Calculated properties

Formula & Space group & Functional & Remark & Result \\
\hline
trigonal MgNbO$_3$ & P$\bar{3}$c1 & r²SCAN & - & unit cell volume (Z = 12) 648.6 Å³ \\
trigonal Bi$_2$InO$_6$ & P321 & r²SCAN & - & unit cell volume (Z = 3) 371.0 Å³ \\
triclinic Ni$_2$Ti$_{13}$ & P$\bar{1}$ & PET-OMat-S (machine-learned potential) & - & unit cell volume (Z = 1) 243.8 Å³ \\
CaFeIO6 & P312 & r²SCAN & - & unit cell volume (Z = 1) 115.4 Å³ \\
orthorhombic Cd$_3$Mg$_3$O$_8$Zn$_2$ & Pmm2 & MACE-MPA-0 (machine-learned potential) & - & unit cell volume 181.1 Å³; number of formula units Z 1 \\
orthorhombic FeO$_8$Sn$_2$Ta & Immm & r²SCAN & not the ground state & unit cell volume 558.9 Å³; number of formula units Z 4 \\
rhombohedral SiP (silicon phosphide) & R$\bar{3}$m & PET-MAD-S 1.6+D3(BJ) (machine-learned potential) & - & unit cell volume (hexagonal axes, Z = 6) 242.9 Å³ \\
rhombohedral GaInO$_6$Zn$_3$ & R3m & r²SCAN & - & unit cell volume (hexagonal axes, Z = 3) 388.4 Å³; volume per atom 11.77 Å³ \\
monoclinic MoSi$_8$W$_3$ & P2/m & PET-OMat-S (machine-learned potential) & - & unit cell volume 163.8 Å³; number of formula units Z 1 \\
orthorhombic Co$_3$Fe$_3$Ni$_2$ & Fmmm & MACE-MPA-0 (machine-learned potential) & - & unit cell volume (32 atoms) 363.6 Å³; volume per atom 11.36 Å³ \\
monoclinic GeNi$_2$Si & P2$_1$/m & GGA-PBEsol & - & unit cell volume (8 atoms) 101.3 Å³; volume per atom 12.66 Å³ \\
rhombohedral Al$_2$ClP & R$\bar{3}$m & PET-OMAD-S (machine-learned potential) & - & unit cell volume (hexagonal axes) 225.7 Å³; number of atoms in the cell 12 \\